DFT results

1. rhombohedral Ga$_3$Hf$_2$Ir (space group R-3m): r2SCAN conventional cell volume (hexagonal axes) 294.6 Å³, number of formula units Z 3
2. monoclinic Al$_2$GaHf$_2$W (space group C2/m): N12 conventional cell volume 204.7 Å³, number of formula units Z 2
3. CsAlCl4 (space group Pnma): r2SCAN+rVV10 cell volume 745.0 Å³, number of atoms in the cell 24
4. hexagonal AuTeTl (space group P6$_3$/mmc): r2SCAN+rVV10 unit cell volume 175.1 Å³, number of atoms in the cell 6
5. hexagonal CaCu$_5$ (space group P6/mmm): r2SCAN cell volume V 88.44 Å³, number of formula units Z 1
6. tetragonal InO$_{32}$V$_8$Y$_7$ (space group I-4): r2SCAN unit cell volume 1122 Å³, number of formula units Z 2
7. monoclinic GdPS$_{23}$Sc$_{23}$Te$_{12}$ (space group Pm): r2SCAN+rVV10 unit-cell volume 1501 Å³, number of atoms in the cell 60
8. monoclinic IrLa$_4$O$_7$ (space group C2/m): PBEsol volume of the unit cell 362.5 Å³, number of formula units Z 2, volume per atom 15.10 Å³
9. MgSe (space group Pmmn): PBEsol unit-cell volume 337.4 Å³, number of atoms in the cell 12
10. ZrTi3Au4Al4 (space group C2/m): r2SCAN unit cell volume 402.4 Å³, number of formula units Z 2
11. monoclinic In$_2$Li$_2$MgPd$_3$ (space group Pm): r2SCAN volume of the conventional unit cell (8 atoms) 130.8 Å³
12. Sc3BAlN5 (space group Cm): PET-OMAD-S (machine-learned potential) cell volume V 206.2 Å³, number of atoms in the cell 20
13. orthorhombic MgSe$_4$TeZn$_4$ (space group Imm2): PBEsol unit cell volume 484.3 Å³, number of formula units Z 2, volume per atom 24.22 Å³
14. rhombohedral BiGaGe$_2$Te$_5$ (space group R3m): rev-vdW-DF2 unit-cell volume (hexagonal axes) 794.8 Å³, number of atoms in the cell 27, volume per atom 29.44 Å³
15. tetragonal Ge$_2$NiRu (space group P4/mmm): PBE unit cell volume (4 atoms) 54.23 Å³
16. monoclinic Al$_2$Mg$_7$Zn$_2$ (space group C2/m): r2SCAN unit cell volume (Z = 2) 429.8 Å³
17. orthorhombic Al$_3$Ru$_3$TaTi (space group Pmm2): PBEsol unit cell volume (8 atoms) 116.8 Å³
18. InGa2AlP4 (space group P3m1): HSE06 unit cell volume 173.6 Å³, number of atoms in the cell 8
19. tetragonal lanthanum tantalate (space group I4$_1$/amd): vdW-DF-cx unit cell volume (Z = 4) 396.8 Å³
20. orthorhombic CuSb$_2$ (space group Pnnm): r2SCAN+rVV10 volume of the conventional unit cell 136.6 Å³, number of formula units Z 2
21. titania(B) (space group C2/m): LDA cell volume 278.1 Å³, number of formula units Z 8, volume per atom 11.59 Å³
22. trigonal AlCaGe$_2$ (space group P-3m1): r2SCAN conventional cell volume (8 atoms) 176.3 Å³
23. trigonal Ga$_3$InS$_4$ (space group P3m1): PBE+D3 unit cell volume (8 atoms) 184.5 Å³
24. tetragonal lead(II) sulfide (space group I4/mmm): rev-vdW-DF2 cell volume V 105.9 Å³, number of formula units Z 2
25. monoclinic BiLaRb$_2$S$_3$Te (space group Pm): PET-OMAD-S (machine-learned potential) unit cell volume 251.3 Å³, number of atoms in the cell 8
26. cubic trisilver phosphide (space group Pm-3m): revTPSS cell volume V 107.1 Å³, number of atoms in the cell 4
27. monoclinic O$_6$Si$_2$Sn (space group C2): SevenNet-l3i5 (machine-learned potential) cell volume V 265.8 Å³, number of atoms in the cell 18, volume per atom 14.77 Å³
28. rhombohedral CdHgSeTe (space group R3m): PBEsol unit cell volume (hexagonal axes) 378.3 Å³, number of formula units Z 3
29. L12 zirconium trialuminide (space group Pm-3m): HSE06 unit cell volume 68.16 Å³, number of formula units Z 1
30. trigonal Cu$_2$GaP$_3$S$_3$Si$_2$Zn (space group P3$_1$): r2SCAN cell volume (Z = 3) 662.8 Å³, volume per atom 18.41 Å³
31. monoclinic CaF$_7$Ir (space group C2/m): PBE volume of the unit cell (36 atoms) 559.8 Å³
32. trigonal HfN$_2$Zn (space group P3m1): r2SCAN unit cell volume 47.98 Å³, number of formula units Z 1